Computed values

According to PET-MAD-S 1.6+D3(BJ) (machine-learned potential), orthorhombic Ga<sub>2</sub>Te<sub>5</sub> [Cmc2<sub>1</sub>] has a volume of the conventional unit cell (28 atoms) of 897.8 Å³ and a volume per atom of 32.06 Å³.